| Crystal | Symmetry | Functional | Result |
|---|---|---|---|
| CdCoS2 | P3m1 | DFT (r2SCAN) | enthalpy of formation -0.58 eV per atom |
| Li3Be2O2F3 | P-3m1 | DFT (r2SCAN) | calculated density 2.86 g/cm³; energy relative to competing phases 43 meV per atom; E_coh per atom 5.12 eV per atom |